[r²SCAN] AgRuCl6 in R-3, No. 148: mean atoms-in-molecules (AIM) basin volume for Ag = 18.2 Å³, mean atoms-in-molecules (AIM) basin volume for Ru = 12.1 Å³, mean atoms-in-molecules (AIM) basin volume for Cl = 26.0 Å³
[HSE] AgZn2InTe4 in I-42m, No. 121: calculated minimum vertical gap between the valence and conduction bands = 1.47 eV, theoretical density = 5.69 g/cc, energy above the convex hull of competing phases = 9 meV per atom
[r2SCAN+rVV10] Tl6O2Se in P31m, No. 157: energy above the hull (EAH) = 38 meV per atom, energy of cohesion = 3.06 eV/atom, theoretical density = 9.64 g/cc, DFT+SOC formation energy = -0.484 eV/atom
[r²SCAN] Ta2Nb2Rh in I4/mmm, No. 139: absorptive part of the interband relative permittivity at 0.5 eV = 119, absorptive part of the interband relative permittivity at 0.75 eV = 79, absorptive part of the interband relative permittivity at 1 eV = 73, absorptive part of the interband relative permittivity at 1.25 eV = 64, absorptive part of the interband relative permittivity at 1.5 eV = 44, absorptive part of the interband relative permittivity at 2 eV = 25
[r²SCAN] Zr2Pt9Ge in P4/mmm, No. 123: ⟨q_Bader⟩(Zr) = 1.97 e, ⟨q_Bader⟩(Pt) = -0.52 e, ⟨q_Bader⟩(Ge) = 0.74 e
[r²SCAN] Mg2AgSn in P4/mmm, No. 123 (remark: metallic, and in good metals electrons carry most of the heat): K/G = 4.58, longitudinal wave velocity = 3.64 km/s, transverse elastic wave velocity vt = 1.50 km/s, Debye sound velocity vD = 1.70 km/s, T_Debye = 183 K, lower limit of lattice thermal conductivity = 0.49 W/(m·K)
[r2SCAN+rVV10 shifted to the HSE06 gap] PbTcO4I in C2/m: long-wavelength index of refraction = 2.27, electronic contribution to the dielectric constant = 5.17, refractive index at 589 nm = 2.59, zero-frequency electronic birefringence Δn(0) = 0.253, birefringence Δn at 589 nm = 0.516, lowest photon energy with direct absorption coefficient α_dir ≥ 1 μm⁻¹ = 2.05 eV
[r2SCAN+rVV10 with HSE06 band edges] Pna21 BeSiN2(010) on F-43m BAs(110): valence band discontinuity ΔEv (positive if higher in the film) = -2.93 eV, conduction band discontinuity ΔEc (positive if higher in the film) = 1.82 eV
[r²SCAN] K2ZnGe2O6 in C2221, at 300 K: frequency at 50% cumulative lattice thermal conductivity for 100 nm grains = 55 cm⁻¹, frequency at 90% cumulative lattice thermal conductivity for 100 nm grains = 289 cm⁻¹
[HSE06+BSE] ordered Sr0.5Ca0.5I2 in P2/m, No. 10, free-standing 2D crystal, number of layers: 1: ground-state direct-exciton binding energy = 1.473 eV, first bright exciton energy EX = 3.710 eV
[r2SCAN+rVV10] KGe2SbBr8 in P-1, No. 2: occupied Sb 5s band center relative to the valence band maximum = -8.25 eV, number of electrons in occupied 5p states per Sb atom = 2.1, number of electrons in occupied 4p states per Br atom = 5.4, occupied Br 4p band center relative to the valence band maximum = -2.42 eV
[r²SCAN] SrAgInSn2 in I-4m2, No. 119: absorptive part of the interband relative permittivity at 3 eV = 17, absorptive part of the interband relative permittivity at 5 eV = 4.6
[r²SCAN] yttrium scandate in R-3, No. 148: rms vibrational amplitude of yttrium along a single axis at T = 298 K = 0.068 angstrom, rms vibrational amplitude of scandium along a single axis at T = 298 K = 0.065 angstrom, rms vibrational amplitude of oxygen along a single axis at T = 298 K = 0.078 angstrom
[r2SCAN+U] CeInCl4 in C2/c, No. 15: minimum Ce–Cl interatomic distance = 2.73 angstrom, minimum In–Cl interatomic distance = 2.92 angstrom
[r2SCAN+rVV10] CmSbSe in P4/nmm, No. 129: Cm spin moment magnitude (with SOC) = 6.63 μB
[r²SCAN] YB12H12 in C2/c, No. 15: electric field gradient Vzz at Y = -5.69 ×10²¹ V/m², Y quadrupolar asymmetry parameter ηQ = 0.85